Simulation summary

We ran r2SCAN+rVV10 on trigonal Li4H3 (P-3m1) and found that its unit-cell volume is 67.55 Å³, its number of atoms in the cell is 7 and its volume per atom is 9.650 Å³. When cubic Mn6Mg4RbO15 (Im-3m) is calculated with r2SCAN, the volume of the unit cell (52 atoms) is 564.7 Å³. When Ag (Im-3m) is calculated with rSCAN, the volume of the unit cell (2 atoms) is 34.89 Å³. When hexagonal ordered Hf0.5Zr0.5 (P-6m2) is calculated with MACE-MPA-0 (machine-learned potential), the unit cell volume is 45.95 Å³ and the number of atoms in the cell is 2. We ran PET-MAD-S 1.6 (machine-learned potential) on rhombohedral RbTe2Se6 (R-3m) and found that its conventional cell volume (hexagonal axes, 54 atoms) is 1884 Å³. When cubic PbOs4Sb12 (Im-3) is calculated with r2SCAN, the conventional cell volume (Z = 2) is 831.0 Å³. We ran MACE-MPA-0 (machine-learned potential) on MgZn5O6 (P31m) and found that its unit cell volume (12 atoms) is 148.3 Å³. We ran r2SCAN on trigonal Au14Pd2Ta3Ti9C8 (P-3m1) and found that its unit cell volume is 521.3 Å³ and its number of atoms in the cell is 36. We ran HSE06 on HgMg3Se4 (P-43m) and found that its unit cell volume is 216.7 Å³ and its number of formula units Z is 1. When hexagonal ZnCuAgY3Al3 (P-6) is calculated with r2SCAN, the cell volume V is 181.1 Å³, the number of formula units Z is 1 and the volume per atom is 20.12 Å³. When Ta4NbWC3 (P3m1) is calculated with HISS, the unit cell volume (Z = 1) is 120.6 Å³. When Nb2O5 (Cmmm) is calculated with PBEsol, the unit-cell volume (Z = 2) is 192.0 Å³. We ran r2SCAN on delta-tantalum(III) nitride and found that its conventional cell volume is 85.20 Å³ and its number of formula units Z is 4. When tetragonal Ir5NiLa8 (I-4) is calculated with r2SCAN, the cell volume is 723.5 Å³, the number of atoms in the cell is 28 and the volume per atom is 25.84 Å³. When orthorhombic Ni3BaO4 (Cmmm) is calculated with PET-OMat-S (machine-learned potential) (remark: not the ground state), the unit cell volume is 239.4 Å³ and the number of formula units Z is 2. When hexagonal dititanium nitride (Ti2N) (P63/mmc) is calculated with TM, the cell volume is 74.74 Å³ and the number of atoms in the cell is 6.